First-principles data

Pt₆MnSc (P4/mmm, #123) was studied in DFT-r2SCAN, where its shear elastic modulus equals 93.4 GPa, its Young's modulus of elasticity equals 246 GPa, its ν equals 0.32, its D_calc equals 17.2 g/cc, its bulk modulus −V(∂P/∂V) equals 222 GPa and its universal anisotropy factor A_U equals 0.33.
Within DFT-PBEsol, Ca4Ga2N (I41/amd) is found to have a mean atomic volume of 22.4 Å³/atom.
BiBa₂SbS₅ (Cmc2₁, #36) was studied in r²SCAN+rVV10, where its m_e* equals 0.58 m0.
Within DFT-HSE06, ThRhGeH (P4/nmm) is found to have a theoretical band gap of 0.00 eV.